TlHfO(AsO₄) [Pna2₁, #33]; DFT (r2SCAN); cell volume per atom: 16.5 A^3/atom
CsKEu₂I₆ [Amm2, #38]; r2SCAN+rVV10; valence-band effective DOS at 300 K: 1.3e+21 per cm³; E(VB) − E(VB−1) in the spin channel of the valence-band maximum: 0.00 eV; energy offset to the valence-band maximum of the other spin channel: 2.71 eV
BeCd₃S₄ [I4̄2m, #121]; DFT (r2SCAN); cell volume per atom: 22.1 A^3/atom
Bi4Ru6O19 [P1]; DFT (r2SCAN); largest sphere-integrated spin magnetic moment: 0.92 Bohr magnetons
Y2RhSe [Cmcm]; DFT (r2SCAN); intraband plasma frequency: 3.61 eV; vF,rms: 4.31 ×10⁵ m/s; ρ·λ: 17.8 ×10⁻¹⁶ Ω m²; lowest plasma frequency ωp: 1.70 eV; largest intraband plasma frequency: 4.35 eV; resistivity–mean free path product along the best axis: 12.7 ×10⁻¹⁶ Ω m²
MgGeO3 [P21/m]; r2SCAN+rVV10; constant-volume specific heat capacity at 298 K: 0.607 J/g·K
MnC₂N₂S₂ [P1̄, #2]; rVV10+SOC; magnetization M: 0.00 μB per atom
MgSnP₂ [I4̄2d, #122]; QSGW; QSGW direct band gap: 2.51 eV
LiBS₃ [Pnma, #62]; r2SCAN shifted to the HSE06 gap; static refractive index n(0): 2.29; electronic dielectric constant: 5.24; index of refraction at 589 nm: 2.38; Δn (long-wavelength limit): 0.159; birefringence at 589 nm: 0.169; photon energy at which the direct absorption coefficient reaches 1 μm⁻¹: 2.93 eV
ScMoAl₂ [Immm, #71]; DFT (r2SCAN); scandium 3d occupation number per atom: 1.9; DOS-weighted average of E − EF over occupied Sc 3d states: -2.27 eV; molybdenum 4d occupation number per atom: 5.6; DOS-weighted average of E − EF over occupied Mo 4d states: -1.96 eV; aluminum 3p occupation number per atom: 2.2; DOS-weighted average of E − EF over occupied Al 3p states: -3.30 eV
Sr₂(PO₄)I [P2₁/c, #14]; r2SCAN shifted to the HSE06 gap; static refractive index n(0): 1.75; electronic dielectric constant: 3.07; index of refraction at 589 nm: 1.78; Δn (long-wavelength limit): 0.024; birefringence at 589 nm: 0.028; νd: 38
YBiOS₂ [P4/nmm, #129]; r2SCAN and r2SCAN+rVV10; ε(0): 102.0
CaCuAu4Zn2 [R-3m]; DFT (r2SCAN); R at λ = 450 nm: 64 %; R at λ = 550 nm: 74 %; R at λ = 633 nm: 78 %; R at λ = 650 nm: 79 %
RbSbBrF₃ (001) [P1̄, #2], Br-terminated, with Sb beneath, from the bulk band edges; DFT (r2SCAN); surface ionization potential (IP): 6.83 eV
Ba₂Nd₂Cu₂Ti₂O₁₁ [P4/mmm, #123]; DFT (r2SCAN); average on-site plus induced spin moment μs per Cu: 0.63 Bohr magnetons
Sm₃GaO₆ [Cmc2₁, #36]; hybrid DFT (HSE06); density ρ: 7.20 g/cc; E_compound − E_competing phases: -13 meV atom⁻¹
CaPdGe [P6̄2m, #189]; DFT (r2SCAN); palladium 4d occupation number per atom: 9.5; DOS-weighted average of E − EF over occupied Pd 4d states: -3.46 eV; germanium 4s occupation number per atom: 1.6; DOS-weighted average of E − EF over occupied Ge 4s states: -8.43 eV; germanium 4p occupation number per atom: 3.2; DOS-weighted average of E − EF over occupied Ge 4p states: -2.78 eV
MoSi2N4 on Cu2WS4; r2SCAN+rVV10 with HSE06 band edges (remark: this method failed a lab check: barrier for holes); VBO (Cu₂WS₄ − MoSi₂N₄): -0.398 eV
Cr₃Co₆In₂Ga [Immm, #71]; DFT (PBEsol); formation energy: 0.10 eV per atom
MoTa₂W₃ [Amm2, #38]; EAM (force field); softest optical mode frequency at q = 0 (negative if unstable): 93.95 cm⁻¹
PbBiO₂Cl (110) [Cmcm, #63], 15.3 Å thick; LAK (remark: doubtful: it includes the strain energy of another functional's geometry); γ_surf: 0.53 J/m²
CSe₂ [P4₂/mnm, #136], at 0.5 GPa; HSE06+D3; computed energy gap: 2.97 eV
Ti₂Mo₂C₃ [C2/m, #12], +2.25% equibiaxial strain in (001), other strain components zero; DFT (r2SCAN); softest optical mode frequency at q = 0 (negative if unstable): 173.2 cm⁻¹
La₈ZnSi₂ [C2/m, #12]; DFT (r2SCAN); lanthanum 5d occupation number per atom: 2.4; DOS-weighted average of E − EF over occupied La 5d states: -1.32 eV; lanthanum 4f occupation number per atom: 0.1; DOS-weighted average of E − EF over occupied La 4f states: -0.96 eV; zinc 3d occupation number per atom: 9.9; DOS-weighted average of E − EF over occupied Zn 3d states: -7.18 eV
MgGa₂Se₄ [Cmcm, #63]; DFT (r2SCAN); mean density of states in a window of roughly ±0.4 eV centred on EF: 0.267 states/eV per atom
double perovskite Ba₂ZnMoO₆, Mo vacancy, at the defect's most favorable μ limit; r2SCAN with HSE06 band edges; defect formation energy of the -6 charge state for EF at the valence band edge: 19.66 eV
Sr₃Al₂P₄ [C2/c, #15], C replacing P, at (0.16, 0.08, 0.58), Wyckoff 8f, defect E_form minimized over allowed chemical potentials; r2SCAN with HSE06 band edges; ΔHf (EF = E_VBM + Eg/2): 1.80 eV
Na₂MnF₆ [P3̄1m, #162], ferromagnetic (112̄0) planes stacked antiferromagnetically; r2SCANh; cell volume per atom: 12.2 A^3/atom
Rb₂Na₂SiO₄ [Pbca, #61]; DFT (r2SCAN); hole effective mass along the a axis: 24 m_e; mh* along c: 25 m_e; b-axis hole mass mh,b: 26 m_e
Ni₅Zn [P6̄2m, #189]; DFT (r2SCAN); average net Bader charge per Ni atom: -0.06 e; average net Bader charge per Zn atom: 0.31 e
NbPd₆Cu [P4/mmm, #123], Co replacing Cu, 1 out of 4; DFT (r2SCAN); lattice constant a: 3.911 Å; lattice parameter c: 7.724 Å; average distance from the dopant site to its 12 nearest neighbors: 2.752 Å; relative change in volume per atom: 0.129 %
EuAgMo₂O₈ [I4̄, #82]; DFT (r2SCAN); zz component of the Ag electric-field-gradient tensor in its principal axis system: -3.29 ×10²¹ V/m²; EFG asymmetry parameter η at the Ag site: 0.00